Simulation summary

r²SCAN + SOC gives rhombohedral Na2PbVCl6 (No. 146) an orbital magnetic moment of vanadium with spins along c of -0.035 μB and an orbital moment per V atom (M ∥ a) of -0.034 μB.
r²SCAN + SOC predicts that tetragonal Zr2Co2Pt (No. 127) has an orbital magnetic moment of cobalt with spins along c of 0.045 μB and an orbital moment per Co atom (M ∥ a) of 0.053 μB.
r²SCAN + SOC predicts that rhombohedral Y2FeRu3 (No. 166) has an orbital magnetic moment of iron with spins along c of 0.058 μB, an orbital magnetic moment of ruthenium with spins along c of -0.005 μB, an orbital moment per Y atom (M ∥ a) of -0.001 μB and an orbital moment per Fe atom (M ∥ a) of 0.058 μB.
r²SCAN + SOC predicts that A15 V3Ga (No. 223) has a V orbital moment for magnetization along [1 −1 −1] of -0.019 μB and a V orbital moment for magnetization along [110] of -0.020 μB.
r²SCAN + SOC predicts that cubic Mg3Co2Ga (No. 227) has a Co orbital moment for magnetization along [1 −1 1] of 0.073 μB and a Co orbital moment for magnetization along [110] of 0.078 μB.
r²SCAN + SOC gives tetragonal LaMgMnGe2 (No. 119) an orbital magnetic moment of lanthanum with spins along c of 0.000 μB.
r²SCAN + SOC gives tetragonal CaMnRhAs2 (No. 119) an As orbital moment for magnetization along [2 0 −3] of 0.002 μB and an orbital magnetic moment of arsenic with spins along [1 0 0.08] of 0.002 μB.
r²SCAN + SOC predicts that NiPd14Zn (Amm2) has an orbital magnetic moment of nickel with spins along c of 0.068 μB and a Ni orbital magnetic moment (spin quantization axis along b) of 0.073 μB.
r²SCAN + SOC gives rhombohedral La2Fe3Co (No. 166) an orbital magnetic moment of cobalt with spins along c of 0.076 μB and an orbital moment per Co atom (M ∥ a) of 0.080 μB.
r²SCAN + SOC gives tetragonal Mn5NiRh4 (No. 123) an orbital magnetic moment of nickel with spins along c of 0.049 μB and an orbital moment per Ni atom (M ∥ a) of 0.045 μB.
r²SCAN + SOC gives cubic Ni3CoS4 (No. 215) an orbital moment per Ni atom (M ∥ a) of 0.015 μB, an orbital moment per Co atom (M ∥ a) of 0.020 μB and an orbital moment per S atom (M ∥ a) of 0.002 μB.
r²SCAN + SOC gives cubic VAl12 (No. 204) an orbital moment per V atom (M ∥ a) of -0.007 μB.
r²SCAN + SOC predicts that V6CrSi (Pm-3) has an orbital moment per V atom (M ∥ a) of -0.003 μB and an orbital moment per Cr atom (M ∥ a) of -0.017 μB.
r²SCAN + SOC gives tetragonal Cu2FeInS4 (No. 121) an orbital moment per Cu atom (M ∥ a) of 0.005 μB.
r²SCAN + SOC predicts that LaCoRhSn2 (P4/nmm) has an orbital magnetic moment of cobalt with spins along c of 0.088 μB.
r²SCAN + SOC gives hexagonal La2CrAl3 (No. 194) an orbital magnetic moment of chromium with spins along c of -0.036 μB, an orbital moment per La atom (M ∥ a) of -0.002 μB and an orbital moment per Cr atom (M ∥ a) of -0.025 μB.
r²SCAN + SOC predicts that tetragonal Co2Ni3Cu (No. 123) has an orbital magnetic moment of cobalt with spins along c of 0.076 μB and an orbital moment per Co atom (M ∥ a) of 0.071 μB.
r²SCAN + SOC gives trigonal PbPdIrO6 (No. 163) an orbital magnetic moment of palladium with spins along c of 0.003 μB and a Pd orbital moment for magnetization along [1 −1 0] of 0.006 μB.
r²SCAN + SOC gives hexagonal BaNi3Cu2 (No. 191) an orbital magnetic moment of nickel with spins along c of 0.028 μB and an orbital moment per Ni atom (M ∥ a) of 0.027 μB.
r²SCAN + SOC gives tetragonal CaFeNiAs2 (No. 119) an orbital magnetic moment of nickel with spins along c of 0.001 μB.
r²SCAN + SOC predicts that CrBO3 (R-3c) has an orbital magnetic moment of chromium with spins along c of -0.024 μB and an orbital moment per Cr atom (M ∥ a) of -0.026 μB.
r²SCAN + SOC gives Ni2RuCu (P4/mmm) an orbital magnetic moment of nickel with spins along c of 0.023 μB and an orbital moment per Ni atom (M ∥ a) of 0.026 μB.
r²SCAN + SOC predicts that tetragonal MnNi2Pt9 (No. 123) has an orbital magnetic moment of manganese with spins along c of 0.018 μB, an orbital magnetic moment of nickel with spins along c of -0.011 μB, an orbital moment per Mn atom (M ∥ a) of 0.021 μB and an orbital moment per Ni atom (M ∥ a) of -0.015 μB.
r²SCAN + SOC gives tetragonal TiV2Ga2 (No. 127) an orbital magnetic moment of titanium with spins along c of -0.006 μB, an orbital magnetic moment of vanadium with spins along c of -0.021 μB, an orbital moment per Ti atom (M ∥ a) of -0.005 μB and an orbital moment per V atom (M ∥ a) of -0.022 μB.